Formula & Symmetry & Case & Functional & Remark & Result & experimental value \\
\hline
WZ aluminum arsenide & - & +2.4% uniaxial strain along [0001] & hybrid DFT (HSE06) & - & calculated VBM–CBM gap 2.24 eV & unstrained AlAs (F-43m): band gap 2.13 eV (indirect) \\
PtIrS$_4$ & C2/m & - & r²SCAN+rVV10 & - & modulus of elasticity in shear 44.9 GPa; tensile modulus 112 GPa; Poisson's ratio σ 0.25; density 8.19 g/cc; modulus of hydrostatic compression 59.6 GPa; A$_U$ 2.1 & - \\
CrMn$_2$CoN & P4/mmm & - & DFT (r2SCAN) & - & Cr magnetic moment -2.33 μ_B; Mn magnetic moment 3.16 μ_B; Co magnetic moment 1.95 μ_B & - \\
ordered Mg$_{0.5}$Cd$_{0.5}$Te & Cm & Cm order with 54% unlike pairs & hybrid DFT (HSE06) & - & volume 34.5 Å3/atom & - \\
Sr2TeF2 & I4/mmm & Te on F's site & DD-RSH-CAM & - & (+/0) CTL above the VBM 0.96 eV; (+/0) CTL below the CBM 2.93 eV; (0/-) CTL above the VBM 1.12 eV; (0/-) CTL below the CBM 2.77 eV & - \\
LaV3O9 & P21/m & O vacancy, site 2e at 0.07 0.25 0.35 & hybrid DFT (HSE06) & further charges may be stable & (2+/+) CTL above the VBM 2.13 eV; (2+/+) CTL below the CBM 2.07 eV; (+/0) CTL above the VBM 3.52 eV; (+/0) CTL below the CBM 0.68 eV & - \\
NaLi$_2$ZnF$_6$ & C2/c & - & DFT (r2SCAN) & - & energy above the convex hull 44 meV/atom; atomisation energy per atom 3.72 eV per atom; density 3.12 g/cc & - \\
magnesium tin nitride & I-42d & - & r²SCAN with spin–orbit coupling & - & intrinsic conductivity per unit relaxation time (σ/τ) at T = 900 K 0.0012 ×10¹⁸ per Ω m s & - \\